Ga3 Sc5 (space group P6_3/mcm) by LAK → volume of the unit cell 344.6 Å³, number of formula units Z 2, volume per atom 21.54 Å³
Cl2 Lu1 S2 Sc1 (space group Pmm2) by HSE06+D3 → volume of the unit cell 150.5 Å³, number of formula units Z 1
Ag1 Al2 Au2 Sr1 (space group P-3m1) by DFT-r2SCAN → volume of the unit cell (Z = 1) 127.1 Å³
Cl3 In1 K2 (space group Immm) by DFT-r2SCAN → volume of the unit cell (Z = 2) 380.0 Å³